Calculations on La2PbS4 (I-42d) with GGA-PBE (remark: doubtful) yield an effective mass of electrons of 0.54 m_0.
Calculations on PbFCl-type BiBrO with r²SCAN yield a crystal density of 7.69 g/cc, a signed distance to the hull of all other phases (positive above) of -67 meV atom⁻¹ and an E_coh per atom of 3.39 eV/atom. As measured, it has a density of 8.08 g/cm³ (tetragonal, 298 K).
Calculations on GeTe7Y2 (Cmmm) with r2SCAN+D4 yield a V/N of 30 Å³ per atom.
With r2SCAN, of the electrons alone, at long wavelengths, we obtain for CaBe2N2 (I4/mcm) a n of 2.185 and a linear birefringence of 0.039.
Calculations on TiBF (Cmcm) with r2SCAN+rVV10 yield an E_f of -1.9 eV/atom.
Calculations on L10 IrMn with r²SCAN yield a crystal density of 15.14 g/cc, an E_coh per atom of 5.65 eV/atom and a density of states at the Fermi level of 0.47 per eV per atom.
Calculations on hexagonal close-packed Y with r²SCAN (remark: without LO-TO splitting) yield a highest phonon wavenumber at q = 0 (without LO–TO splitting) of 158 1/cm.
With GFN1-xTB (tight binding), we obtain for the Bi_{Sn} defect in Ge4Si3Sn (P3m1) (site fraction 1/4) a DOS within ~0.4 eV of EF of 0.147 states/eV per atom.